Simulation summary

Cs2CrCl2F4 [I4/mmm] was studied in r²SCAN+U+rVV10, where its energy above hull equals 51 meV/atom and its density equals 3.93 g/cm³.
PbGa2Cl6 [C2/c] was studied in r²SCAN+rVV10, where its energy above hull equals 87 meV/atom, its cohesive energy equals 3.13 eV/atom, its density equals 3.57 g/cm³ and its formation energy with spin-orbit coupling equals -1.209 eV/atom.